With HSE, we obtain for K2AgF6 (C2/m) a unit cell volume (Z = 2) of 282.6 Å³.

With r2SCAN+SOC, we obtain for Ba2Cd3AuGe4 (C222) a unit cell volume (20 atoms) of 485.4 Å³ and a volume per atom of 24.27 Å³.

Calculations on ZnHg4S4Te (I-4) with MACE-MPA-0 (machine-learned potential) yield a unit cell volume of 543.5 Å³ and a number of formula units Z of 2.

Calculations on BaPdCdGa2 (P4/nmm) with GGA-PBEsol yield a unit cell volume of 224.4 Å³ and a number of atoms in the cell of 10.